According to HSE06 hybrid DFT, a (010) slab of orthorhombic AgInS₂ (AgInS₂ termination above AgInS₂, from the bulk band edges) has a surface IP of 6.46 eV.
According to r2SCAN+U, the (100) surface of GdMoO4 [I41/amd] (ending in O over GdMoO2, from the bulk band edges) has a surface IP of 4.85 eV.
According to r2SCAN meta-GGA, a (011) slab of Hf(SeO₃)₂ [No. 14] (O termination above Se and O, from the bulk band edges) has a surface IP of 8.28 eV.
According to HSE06 hybrid DFT, a (010) slab of low-temperature 4H-SrMnO₃ (a half layer of Sr₂O₂ termination above 2 O, from the bulk band edges) has a surface IP of 5.69 eV.
At the HSE06 hybrid DFT level, a (311̄) slab of La₂Si₂O₇ [No. 12] (Si termination above LaO, from the bulk band edges) shows a surface IP of 6.70 eV.
According to r2SCAN+rVV10, a (010) slab of SnSiS₃ [No. 14] (Sn termination above S and S, from the bulk band edges) has a surface IP of 5.07 eV.
At the r2SCAN+rVV10 level, a (101̄0) slab of BiPa₂S₆ (bismuth protactinium sulfide) [No. 147] shows a surface IP of 4.98 eV.
According to r2SCAN meta-GGA, a (010) slab of Y₂O₂(O₂) [No. 12] (YO₂ termination above YO₂, from the bulk band edges) has a surface IP of 4.80 eV.